Computed values

CrVO3 (R-3, #148); DFT-PBE (remark: other calculations of this phase find no net moment); total magnetic moment: 1.0 μB/formula unit
VMn2Zn (P4/mmm, #123); r²SCAN+rVV10 (remark: doubtful; other calculations of this phase find no net moment); total magnetic moment: 4.30 μB/formula unit
Pd2BiSb (P-6m2); r²SCAN+rVV10; total magnetic moment: 0.00 μB/formula unit
YInO3 (yttrium indium oxide) (P63/mmc, #194); r²SCAN+rVV10; total magnetic moment: 0.00 μB/formula unit
PtSn2V2S10 (P-3m1, #164); DFT (LDA) (remark: another spin order may be lower); total magnetic moment: 2.08 μB/formula unit
NiCu (C2/m); DFT-PBEsol; total magnetic moment: 0.25 μB/formula unit
CaMo2O(PO4)2 (Pnma, #62); r²SCAN+U; total magnetic moment: 0.00 μB/formula unit
RbFeF4 (rubidium tetrafluoroferrate(III)) (P4/mmm, #123); r²SCAN+U; total magnetic moment: 0.00 μB/formula unit
TaB3 (P-62m); DFT (r2SCAN); total magnetic moment: 0.00 μB/formula unit
BaSrGeSi3 (Pnma, #62); DFT (r2SCAN); total magnetic moment: 0.00 μB/formula unit
α-dicobalt silicide; BLYP; total magnetic moment: 0.8 μB/formula unit
MoBr3 (molybdenum tribromide) (Pmmn, #59); rev-vdW-DF2 (remark: in its own antiferromagnetic order); total magnetic moment: 0.00 μB/formula unit